First-principles data

Compound & Symmetry & System & Functional & Result \\
\hline
tetragonal CsRb₃S₂ & #115 & - & DFT (PBEsol) & atomic volume 39.0 Å3/atom \\
orthorhombic Ag₂WO₂F₄ & #60 & - & r2SCAN meta-GGA & mean Bader charge on silver atoms 0.82 e; mean Bader charge on tungsten atoms 3.19 e; mean Bader charge on oxygen atoms -0.99 e; mean Bader charge on fluorine atoms -0.71 e \\
cubic MgZrPdIn & #216 & - & vdW-DF-cx & atomic volume 19.2 Å3/atom \\
orthorhombic BaLaAuS₃ & #63 & - & r2SCAN+rVV10 shifted to the HSE06 gap & refractive index along the a axis at 589 nm 2.75; refractive index at 589 nm for light polarized along b 2.65; real part of the refractive index for E ∥ c at 589 nm 2.71 \\
trigonal SrSnTeO₆ & #149 & - & r2SCAN meta-GGA & bulk modulus K 99 GPa \\
monoclinic barium pentatitanate (BaTi₅O₁₁) & #14 & point defect Rb_{Ba} & r2SCAN, against HSE06's band edges & EC − ED 3.06 eV; acceptor energy level EA measured from the top of the valence band 1.22 eV; deepest defect energy level (above the VBM or below the CBM, whichever is closer) 1.22 eV \\
thiospinel CoRh₂S₄ & #227 & (110) slab, terminated by CoRhS₂ over S & r2SCAN meta-GGA & work function φ 5.40 eV \\
C15H15FN4O2S2 & P-1 & - & r2SCAN+rVV10 shifted to the HSE06 gap & E_onset (direct absorption, α = 1/μm) 3.75 eV; calculated absorption threshold measured from the band-gap energy 0.04 eV; E_onset (direct absorption, α = 10/μm) 4.24 eV; 589 nm absorption coefficient due to k-conserving transitions 0.00 per μm; photovoltaic efficiency limit of a 0.5 μm film from direct optical transitions 0.3 % \\